Simulation summary

Formula; Symmetry; Theory; Result
ScHf2B6; P6/mmm, hexagonal; r²SCAN; "unit cell volume (9 atoms) 89.18 Å³; volume per atom 9.909 Å³"
Gd2Zn2O5; Pna2_1, orthorhombic; r²SCAN; "unit cell volume 497.5 Å³; number of formula units Z 4"
MoReS4; R3m, rhombohedral; vdW-DF-cx; "unit cell volume (hexagonal axes) 311.4 Å³; number of formula units Z 3"
LiBeBi; P63/mmc; GGA-PBE; "unit cell volume 127.1 Å³; number of formula units Z 2"
RbAgO; P4/nmm; DFT-LDA; "unit cell volume 132.0 Å³; number of atoms in the cell 6"
Tl2O3; R-3c; r²SCAN; unit cell volume (hexagonal axes, Z = 6) 431.7 Å³
Ba3IrO5; C2/m, monoclinic; r²SCAN; unit cell volume (36 atoms) 641.2 Å³
ZnAl2HfO6; R3, rhombohedral; r2SCAN+D3(BJ)-ATM; "unit cell volume (hexagonal axes) 289.3 Å³; number of atoms in the cell 30"